We ran r2SCAN on PdNiSrP2 [I-4m2] and found that its Bader partial charge averaged over Sr sites is 1.37 e, its Bader partial charge averaged over Ni sites is 0.11 e, its Bader partial charge averaged over Pd sites is -0.29 e and its Bader partial charge averaged over P sites is -0.60 e. When In2Ca5As [I4/mcm] is calculated with r2SCAN, the (ρλ)_max (worst transport axis) is 250 ×10⁻¹⁶ Ω m². When SnMn2ZnO6 [R3] is calculated with PBEsol, the maximum local spin moment is 3.697 Bohr magnetons. We ran r2SCAN on PbLiNO [R3m] and found that its κ_l,avg (300 K) is 9.872 W/mK, its κ_ph(300 K) perpendicular to the c axis is 11.83 W/mK and its Tr(κ_L)/3 at 300 K with zero isotopic mass variance is 9.910 W/mK. When NbNaN2 [R-3m] is calculated with r2SCAN, the bulk modulus B is 143 GPa. When Co2Zr3Mg [P4/mmm] is calculated with r2SCAN, the Zr 4d partial density of states at the Fermi level per eV per Zr atom is 0.74 and the Co 3d partial density of states at the Fermi level per eV per Co atom is 0.21. When Cr2OCl2 [Fddd] is calculated with r2SCAN+U, the convex hull distance ΔE_hull is 51 meV/atom and the theoretical density is 3.36 g/cm³. When CaTi3O13P3 [P2_1/m] is calculated with r2SCAN+U, the CBM effective mass is 4.40 m₀. We ran r2SCAN+U on Fr2Pu3O8(TeO3)2 [P-1] and found that its Bader partial charge averaged over Fr sites is 0.93 e, its Bader partial charge averaged over Pu sites is 2.76 e, its Bader partial charge averaged over Te sites is 2.33 e and its Bader partial charge averaged over O sites is -1.06 e. When SnRuU [P-62m] is calculated with r2SCAN, the total magnetic moment per atom is 0.0 μ_B/atom. We ran PET-OMat-S+D3(BJ) (machine-learned potential) on In3Se2S [P3m1] (P = 3 GPa) and found that its bulk modulus B is 48 GPa. We ran PBE+D3 on Ta2Mn3O8 [I4_1/a] (remark: D3 may have made this false) and found that its spin moment at the Mn site is 4.06 Bohr magnetons. When NpUSbN2 [I4mm] is calculated with r2SCAN, the N 2p partial density of states at the Fermi level per eV per N atom is 0.006. We ran r2SCAN on ZrCoNiAl [F-43m] and found that its theoretical density is 6.89 g/cm³, its E_hull (compound itself excluded from the hull) is 1 meV/atom, its cohesive energy of the solid is 5.24 eV atom⁻¹ and its density of states at the Fermi energy is 0.18 per eV per atom. We ran r2SCAN on Cu [Fm-3m] and found that its one-dimensional rms displacement of Cu atoms at 0 K is 0.042 angstrom. We ran PET-OMat-S (machine-learned potential) on AgCoSb6 [R-3] and found that its atomic volume is 25 Å^3/atom.